Calculated properties

SOGGA gives cubic NbAg<sub>3</sub> in Fm-3m a conventional cell volume (Z = 4) of 265.3 Å³ and a volume per atom of 16.58 Å³.
vdW-DF-C09 predicts that C10H22MnN4O16P4 in P-1 has a unit cell volume of 504.1 Å³ and a number of formula units Z of 1.
r²SCAN gives monoclinic K<sub>2</sub>NaSnF<sub>8</sub> in P2/m a volume of the conventional unit cell of 203.9 Å³ and a number of atoms in the cell of 12.
LDA predicts that tetragonal lanthanum niobate in P-4m2 has a cell volume V (Z = 1) of 72.10 Å³.
r2SCAN+U gives orthorhombic LiMgVF<sub>7</sub> in C222<sub>1</sub> a cell volume V (Z = 4) of 440.8 Å³.
HSE gives tetragonal MgGaAlO<sub>4</sub> in P4<sub>1</sub>22 a unit cell volume (28 atoms) of 269.6 Å³.
PBE+D3 gives monoclinic bismuth antimonide in P2<sub>1</sub>/m a volume of the unit cell of 134.3 Å³, a number of formula units Z of 2 and a volume per atom of 33.57 Å³.
optB88-vdW predicts that hexagonal SrZn<sub>2</sub>Pd<sub>3</sub> in P6/mmm has a unit-cell volume (Z = 1) of 112.0 Å³.
r2SCAN+rVV10 gives PbZr3O2 in C2/m a conventional cell volume of 403.2 Å³ and a number of atoms in the cell of 24.
GGA-PBEsol predicts that rhombohedral titanium aluminide in R-3m has a unit-cell volume (hexagonal axes, 6 atoms) of 98.58 Å³.
HSE predicts that rhombohedral SnPb<sub>3</sub>S<sub>3</sub>Se in R3m has a unit cell volume (hexagonal axes) of 642.8 Å³, a number of atoms in the cell of 24 and a volume per atom of 26.78 Å³.
GGA-PBE predicts that orthorhombic Ga<sub>4</sub>P<sub>2</sub>AsSb in Pmm2 has a unit cell volume of 189.1 Å³ and a number of atoms in the cell of 8.